Calculated properties

C12H9CdCl2N3 (P-1) by r2SCAN + SOC → r2SCAN band gap with spin-orbit coupling 2.79 eV
C8H15F6N2P (P2_1/m) by r2SCAN + SOC → r2SCAN band gap with spin-orbit coupling 5.46 eV